ZrVNb2N4 (Pmm2) by MACE-MPA-0 (machine-learned potential) → unit cell volume 85.65 Å³, number of atoms in the cell 8, volume per atom 10.71 Å³
KSb₂O₄(PO₄) (C2/c, #15) by r2SCAN meta-GGA → cell volume (Z = 8) 1316 Å³